DFT results

| crystal | symmetry | theory | smallest direct gap from eigenvalue self-consistent GW0 [eV] |
|---|---|---|---|
| Hf3SiO8 | P-43m | evGW0 from r²SCAN | 6.88 |